First-principles data

compound & space group & case & functional & result \\
\hline
Sn5S2SeTe2 & R-3m & +0.8% biaxial strain in the (0001) plane & r²SCAN & energy relative to the unstrained cell 0.870 meV/atom; mean in-plane stress, positive in tension 0.632 GPa \\
A-La$_{2}$O$_{3}$ & - & under uniaxial strain of -1.5% in the [1$\bar{1}$00] direction & LDA & energy relative to the unstrained cell 1.285 meV/atom; uniaxial stress, positive in tension -1.716 GPa \\
BeTe & F-43m & +0.5% uniaxial strain along [001] & SCAN & energy relative to the unstrained cell 0.121 meV/atom; uniaxial stress, positive in tension 0.410 GPa \\
ZnTe & F$\bar{4}$3m & -1.5% biaxial strain in (001), no Poisson relaxation & r²SCAN & energy relative to the unstrained cell 4.603 meV/atom; mean in-plane stress, positive in tension -1.779 GPa \\
LiYbCd & P$\bar{6}$m2 & under uniaxial strain of -4.5% in the [11$\bar{2}$0] direction & SevenNet-l3i5 (machine-learned potential) & energy relative to the unstrained cell 5.841 meV/atom; uniaxial stress, positive in tension -1.444 GPa \\
Rh$_{2}$ZnIn & P4/mmm & +2% (110) biaxial strain & PET-OMat-S (machine-learned potential) & energy relative to the unstrained cell 9.807 meV/atom; mean in-plane stress, positive in tension 4.876 GPa \\
Al5AsSb4 & R3m & +3% uniaxial strain along [1-100] & LDA & energy relative to the unstrained cell 6.219 meV/atom; uniaxial stress, positive in tension 2.463 GPa \\
HP-Bi$_{2}$O$_{3}$ & - & +1.6% (10$\bar{1}$0) biaxial strain & r²SCAN & energy relative to the unstrained cell 2.311 meV/atom; mean in-plane stress, positive in tension 1.353 GPa \\
3R-MoSe$_{2}$ & - & under uniaxial strain of +1.5% in the [11$\bar{2}$0] direction & rev-vdW-DF2 & energy relative to the unstrained cell 2.129 meV/atom; uniaxial stress, positive in tension 2.274 GPa \\
Pt$_{4}$GeTe$_{5}$ & R$\bar{3}$m & +2.4% biaxial strain in (11$\bar{2}$0), no Poisson relaxation & PET-OMat-S (machine-learned potential) & energy relative to the unstrained cell 14.30 meV/atom; mean in-plane stress, positive in tension 3.966 GPa \\
NiPt$_{3}$Te$_{4}$ & Fmmm & +2% (001) biaxial strain & MACE-MPA-0 (machine-learned potential) & energy relative to the unstrained cell 4.834 meV/atom; mean in-plane stress, positive in tension 1.478 GPa \\
HfCaNa$_2$Te$_4$ & P2/m, No. 10 & -2.4% biaxial strain parallel to (001) & optB88-vdW & energy relative to the unstrained cell 7.384 meV/atom; mean in-plane stress, positive in tension -1.883 GPa \\
AgZnVO$_{4}$ & I$\bar{4}$ & -0.8% (100) biaxial strain & r2SCAN+rVV10 & energy relative to the unstrained cell 0.365 meV/atom; mean in-plane stress, positive in tension -0.488 GPa \\
K2TlPO4 & Imm2 & +1.5% biaxial strain in the (001) plane, other dimensions held & r²SCAN & energy relative to the unstrained cell 1.630 meV/atom; mean in-plane stress, positive in tension 1.273 GPa \\
Mg$_{5}$SeTe$_{4}$ & I$\bar{4}$m2 & -2% (001) biaxial strain & PBEsol & energy relative to the unstrained cell 2.881 meV/atom; mean in-plane stress, positive in tension -0.734 GPa \\
In2TeS4 & C2/m & -2.25% biaxial strain in the (001) plane, other dimensions held & rVV10 & energy relative to the unstrained cell 5.638 meV/atom; mean in-plane stress, positive in tension -1.604 GPa \\